La2Pd4Al3Si (P-4m2) was studied in r2SCAN meta-GGA, where its ħω_p equals 4.04 eV, its square root of the mean-square Fermi velocity equals 4.31 ×10⁵ m/s, its λ × ρ_0 equals 14.0 ×10⁻¹⁶ Ω m², its ħω_p,min equals 2.85 eV, its largest principal value of ω_p equals 4.52 eV and its ρ × λ (best axis) equals 11.0 ×10⁻¹⁶ Ω m².
Within r2SCAN+rVV10, CaZn2As2 (10-11) (P-3m1) with a Ni2B (101) (I4/mcm) overlayer (remark: this method failed a lab check: work of separation) is found to have a work of separation of 2.19 J/m².
CaLa4Te5 (I4/mmm) was studied in r2SCAN meta-GGA, where its temperature coefficient of resistivity at 300 K equals 0.34 % per K, its resistivity ρ at T = 77 K equals 8.7 μΩ-cm, its ρ_wire (8 nm, 300 K, best of three axes) equals 49 μΩ-cm, its current-weighted electron mean free path at 300 K equals 5.0 nm, its Drude scattering time τ at 300 K equals 8.1 fs and its electron thermal conductivity k_e at 300 K (WF law) equals 18 W/m-K.
SrSn2Ge2 (P-3m1) was studied in r2SCAN meta-GGA, where its theoretical bandgap equals 0.0 eV.
NbSbO4 (Pna21) was studied in r2SCAN meta-GGA (remark: signs depend on the cell's orientation), where its electronic contribution to the Pockels coefficient r13 equals 0.66 pm/V, its electronic contribution to the Pockels coefficient r23 equals 0.00 pm/V, its electronic contribution to the Pockels coefficient r33 equals -0.83 pm/V, its electronic contribution to the Pockels coefficient r51 equals 0.66 pm/V and its electronic contribution to the Pockels coefficient r42 equals 0.00 pm/V.
the interface between a-TiZrO4 and InAlAs2 was studied in r2SCAN with hybrid band edges (remark: a learned potential made the glass; this method failed its lab check), where its electron barrier height equals 0.778 eV and its hole barrier height equals 2.897 eV.
Within DFT-LDA, CuSi (Immm) (remark: doubtful: it includes the strain energy of another functional's geometry) is found to have a formation enthalpy of 0.0 eV/atom.
Within r2SCAN+rVV10, Sn2Sb2Te5 (P-3m1) is found to have a layer exfoliation energy of 19.6 meV/Å^2, an energy cost per atom of exfoliating a layer of 36 meV atom⁻¹, an IE (monolayer) of 4.77 eV and an E_vac − E_CBM (monolayer) of 4.20 eV.
Within r2SCAN meta-GGA, CdPb3S3Se (R3m) (on the lattice of MgPb3S3Se) is found to have a direction-averaged hole mass m_h (harmonic mean) of 0.321 m_e.
Within HSE06 hybrid DFT, a (110)-oriented surface of Ta3Nb4Rh (P4/mmm) (11.5 Å film) is found to have a theoretical bandgap of 0.0 eV.
Within r2SCAN meta-GGA, YMgZn (P-62m) is found to have a formation enthalpy of -0.3 eV/atom.
HfVP (Pnma) was studied in r2SCAN meta-GGA, where its worst-axis resistivity scaling figure of merit ρ_0 × λ equals 26.8 ×10⁻¹⁶ Ω m².
Within DFT (PBEsol), CoNi3Cu3 (R3m) is found to have a mean atomic volume of 11 Å³/atom.
NbRu3Ga2 (P4/mmm) was studied in r2SCAN meta-GGA, where its per-atom electron population of the occupied Ga(4p) states equals 2.1 and its DOS-weighted average of E − E_F over occupied Ga 4p states equals -3.97 eV.
Within r2SCAN+rVV10, Pnma SrRuO3(100) on Pnma YCrO3(001) (remark: this method failed a lab check: work of separation) is found to have a work of separation of 3.69 J/m².
WFe5Pt6 (Cmmm) was studied in r2SCAN meta-GGA, where its ħω_p equals 4.41 eV, its square root of the mean-square Fermi velocity equals 4.38 ×10⁵ m/s, its λ × ρ_0 equals 12.1 ×10⁻¹⁶ Ω m², its ħω_p,min equals 4.14 eV, its largest principal value of ω_p equals 4.85 eV and its ρ × λ (best axis) equals 9.97 ×10⁻¹⁶ Ω m².